DFT results

formula  space group  case  method  remark  formation energy with Fermi level in mid gap [eV]
orthorhombic BaCaZnP₂  No. 36  vacancy on the Zn sublattice (V(Zn)), growth conditions most conducive to defect formation  r2SCAN+rVV10 with HSE06 band edges  further charges may be stable  1.26